DFT results

At the r2SCAN level, Sc2Ge2O7 (P2_1/m) shows a total magnetic moment of 0.00 μB per formula unit.

At the HSE06 level, MnP-type FeAs (Pnma) (remark: not the ground state) shows a total magnetic moment of 1.95 μB per formula unit.

According to r2SCAN, KMgAs (P4/nmm) has a total magnetic moment of 0.00 μB per formula unit.

At the r2SCAN-L level, CoPtO3 (Cmmm) shows a total magnetic moment of 1.91 μB per formula unit.

According to r2SCAN, SrNb2O6 (C222_1) has a total magnetic moment of 0.00 μB per formula unit.

According to r2SCAN, Na5CuF8 (Cmmm) has a total magnetic moment of 2.00 μB per formula unit.

At the r2SCAN+U level, PuVO3 (P-1) shows a total magnetic moment of 0.00 μB per formula unit.

According to PBE+U, GdOs2B2 (Fddd) has a total magnetic moment of 7.02 μB per formula unit.

At the PBE level, Ti2CoBe (Fm-3m) shows a total magnetic moment of 0.00 μB per formula unit.

At the HSE06 level, Mg2MnCdSeTe3 (Pm) (remark: not the ground state) shows a total magnetic moment of 5.00 μB per formula unit.

At the r2SCAN level, YNi4Cu (Cmmm) shows a total magnetic moment of 0.86 μB per formula unit.

At the r2SCAN level, CePtSi (P-6m2) shows a total magnetic moment of 0.00 μB per formula unit.

At the PBE level, NaMnF4 (P2_1/c) shows a total magnetic moment of 4.00 μB per formula unit.

At the LDA level, CsScMnBr6 (P312) (remark: another spin order may be lower) shows a total magnetic moment of 5.00 μB per formula unit.

According to r2SCAN, Gd2OsB6 (Pbam) has a total magnetic moment of 14.03 μB per formula unit.

According to r2SCAN, Co4Ga13 (C2/m) has a total magnetic moment of 0.00 μB per formula unit.